Y11Cu4Zn9 [Cmmm] by DFT (r2SCAN) → energy above hull 36 meV/atom, cohesive energy 3.41 eV/atom, states at Fermi level 0.69 per eV per atom, unenhanced Sommerfeld coefficient 39.4 mJ/(mol K²), density 5.86 g/cm³
V4Cr2Ga3N3 [C2/c] by DFT (r2SCAN) → energy above hull 57 meV/atom, cohesive energy 4.77 eV/atom, states at Fermi level 0.59 per eV per atom, unenhanced Sommerfeld coefficient 16.7 mJ/(mol K²), density 6.63 g/cm³
BaSrCa4 [F-43m] by DFT (r2SCAN) → energy above hull 0.0 meV/atom, cohesive energy 2.04 eV/atom, states at Fermi level 0.38 per eV per atom, unenhanced Sommerfeld coefficient 5.34 mJ/(mol K²), density 2.08 g/cm³
Ca4Pd4Sn3 [C2/c] by DFT (r2SCAN) → energy above hull 0.0 meV/atom, cohesive energy 3.97 eV/atom, states at Fermi level 0.37 per eV per atom, unenhanced Sommerfeld coefficient 9.6 mJ/(mol K²), density 6.13 g/cm³, formation energy with spin-orbit coupling -0.831 eV/atom
Ca2LaIn [P4/mmm] by DFT (r2SCAN) → energy above hull 100 meV/atom, cohesive energy 2.95 eV/atom, states at Fermi level 0.41 per eV per atom, unenhanced Sommerfeld coefficient 3.84 mJ/(mol K²), density 4.17 g/cm³
CaScAu2Ga2 [P-3m1] by DFT (r2SCAN) → energy above hull 0.0 meV/atom, cohesive energy 3.91 eV/atom, states at Fermi level 0.37 per eV per atom, unenhanced Sommerfeld coefficient 5.28 mJ/(mol K²), density 8.48 g/cm³, formation energy with spin-orbit coupling -0.831 eV/atom
LaYCu2 [Amm2] by DFT (r2SCAN) → energy above hull 32 meV/atom, cohesive energy 4.13 eV/atom, states at Fermi level 0.77 per eV per atom, unenhanced Sommerfeld coefficient 7.28 mJ/(mol K²), density 6.33 g/cm³
Ta2VSe4 [C2/m] by DFT (r2SCAN) → energy above hull 36 meV/atom, cohesive energy 5.33 eV/atom, states at Fermi level 0.39 per eV per atom, unenhanced Sommerfeld coefficient 6.51 mJ/(mol K²), density 8.76 g/cm³, formation energy with spin-orbit coupling -0.945 eV/atom
La4Cu3Au [Pmm2] by DFT (r2SCAN) → energy above hull 22 meV/atom, cohesive energy 4.18 eV/atom, states at Fermi level 0.74 per eV per atom, unenhanced Sommerfeld coefficient 13.92 mJ/(mol K²), density 7.58 g/cm³, formation energy with spin-orbit coupling -0.339 eV/atom
SrRuZnP [P4/nmm] by DFT (r2SCAN) → energy above hull 105 meV/atom, cohesive energy 3.91 eV/atom, states at Fermi level 0.44 per eV per atom, unenhanced Sommerfeld coefficient 4.20 mJ/(mol K²), density 5.35 g/cm³
Li2Fe3PtO8 [R-3m] by r2SCAN+U → energy above hull 32 meV/atom, states at Fermi level 0.20 per eV per atom, unenhanced Sommerfeld coefficient 6.6 mJ/(mol K²), density 5.59 g/cm³, formation energy with spin-orbit coupling -1.570 eV/atom
MgFeSn4 [I4/mcm] by DFT (r2SCAN) → energy above hull 141 meV/atom, cohesive energy 3.16 eV/atom, states at Fermi level 0.26 per eV per atom, unenhanced Sommerfeld coefficient 3.60 mJ/(mol K²), density 6.94 g/cm³, formation energy with spin-orbit coupling 0.078 eV/atom
GaSnBi2 [P4/mmm] by r2SCAN+rVV10 → energy above hull 218 meV/atom, cohesive energy 2.68 eV/atom, states at Fermi level 0.52 per eV per atom, unenhanced Sommerfeld coefficient 4.92 mJ/(mol K²), density 9.13 g/cm³, formation energy with spin-orbit coupling 0.227 eV/atom
Mg2RhPt [P4/mmm] by DFT (r2SCAN) → energy above hull 28 meV/atom, cohesive energy 4.34 eV/atom, states at Fermi level 0.31 per eV per atom, unenhanced Sommerfeld coefficient 2.96 mJ/(mol K²), density 9.58 g/cm³, formation energy with spin-orbit coupling -0.685 eV/atom
Sc2Ir6B [Fm-3m] by DFT (r2SCAN) → energy above hull 0.0 meV/atom, cohesive energy 7.16 eV/atom, states at Fermi level 0.39 per eV per atom, unenhanced Sommerfeld coefficient 8.19 mJ/(mol K²), density 16.2 g/cm³, formation energy with spin-orbit coupling -0.799 eV/atom
Dy4Zn5Ge6 [Cmc21] by DFT (r2SCAN) → energy above hull 0.0 meV/atom, states at Fermi level 0.08 per eV per atom, unenhanced Sommerfeld coefficient 2.7 mJ/(mol K²), density 7.94 g/cm³